Calculated properties

V2W5 in C2/m
functional: r²SCAN
closest V–W contact distance: 2.68 Å